When SrCu2Te2 (space group P-3m1) is calculated with r2SCAN+rVV10 shifted to the HSE06 gap, the n(E ⊥ c) at 589 nm is 3.27 and the c-axis refractive index at 589 nm is 3.29.

We ran r2SCAN shifted to the HSE06 gap+SOC on LiLuTeS (space group P3m1) and found that its n(E ⊥ c) at 589 nm is 2.67 and its c-axis refractive index at 589 nm is 2.39.

When Ca2Hf7O16 (space group R-3) is calculated with r2SCAN shifted to the HSE06 gap, the n(E ⊥ c) at 589 nm is 2.03 and the c-axis refractive index at 589 nm is 2.06.

When C4H9N4Sb (space group P-1) is calculated with r2SCAN+rVV10 shifted to the HSE06 gap, the RI at 589 nm (36° from the c axis) is 1.74, the n (λ = 589 nm, E at 37° to b) is 1.76 and the n(589 nm) at 30° from the a axis is 2.04.

We ran r2SCAN shifted to the HSE06 gap on CaRhF6 (space group R-3) and found that its n(E ⊥ c) at 589 nm is 1.72 and its c-axis refractive index at 589 nm is 1.80.

When C26H28CdN4O8 (space group P-1) is calculated with r2SCAN+rVV10 shifted to the HSE06 gap, the index of refraction at 589 nm approximately perpendicular to the bc-plane is 1.64, the n (λ = 589 nm, E at 9° to b) is 1.76 and the RI at 589 nm (6° from the c axis) is 1.96.

When C2H6N4S (space group C2/c) is calculated with r2SCAN+rVV10 shifted to the HSE06 gap, the c-axis refractive index at 589 nm is 1.75, the nb(589 nm) is 1.90 and the refractive index n at 589 nm for polarisation normal to (100) is 2.08.

We ran r2SCAN+rVV10 shifted to the HSE06 gap on Li2PbSnCl8 (space group P-1) and found that its n (λ = 589 nm, E at 28° to b) is 1.85, its RI at 589 nm (34° from the c axis) is 1.91 and its n(589 nm) at 44° from the a axis is 1.94.

When AgMgCr2O8 (space group C2/m) is calculated with r2SCAN shifted to the HSE06 gap, the RI at 589 nm (3° from the c axis) is 1.24, the index of refraction at 589 nm approximately perpendicular to the bc-plane is 1.97 and the nb(589 nm) is 2.30.

We ran r2SCAN+rVV10 shifted to the HSE06 gap on C8H6CuN3 (space group P2_1/c) and found that its RI at 589 nm (5° from the c axis) is 2.15, its nb(589 nm) is 2.23 and its index of refraction at 589 nm approximately perpendicular to the bc-plane is 2.28.

When CsGdCoO3 (space group Cmcm) is calculated with r2SCAN+U shifted to the HSE06 gap, the n (E ∥ a, λ = 589 nm) is 2.00, the nb(589 nm) is 1.86 and the c-axis refractive index at 589 nm is 1.97.

When YAg3Se3 (space group P-31m) is calculated with r2SCAN shifted to the HSE06 gap, the n(E ⊥ c) at 589 nm is 3.05 and the c-axis refractive index at 589 nm is 3.38.

We ran r2SCAN+rVV10 shifted to the HSE06 gap on C14H11ClN4O2S (space group P-1) and found that its n(589 nm) at 35° from the a axis is 1.84, its RI at 589 nm (52° from the c axis) is 1.98 and its n (λ = 589 nm, E at 24° to b) is 2.06.

When C14H10O2 (space group P-1) is calculated with r2SCAN+rVV10 shifted to the HSE06 gap, the n(589 nm) at 50° from the a axis is 1.53, the RI at 589 nm (40° from the c axis) is 2.11 and the n (λ = 589 nm, E at 36° to b) is 2.21.

We ran r2SCAN+rVV10 shifted to the HSE06 gap on EuBr2 (space group P4/n) and found that its n(E ⊥ c) at 589 nm is 1.93 and its c-axis refractive index at 589 nm is 1.91.

When Cs3La2NpS6 (space group C2/m) is calculated with r2SCAN+rVV10 shifted to the HSE06 gap, the RI (λ = 589 nm, ⊥ ab plane) is 2.19, the n(589 nm) at 36° from the a axis is 2.56 and the n (λ = 589 nm, E at 36° to b) is 2.57.